First-principles data

Crystal	Space group	System	Method	Result
CuNbTe2	P21/m	(10-2) surface, ending in Te (out of CuTe) over Cu (out of CuTe) and Nb	r2SCAN meta-GGA	work function 4.4 eV
Ba2HfSe4	P21/m	-	DFT (PBEsol)	formation energy -1.7 eV/atom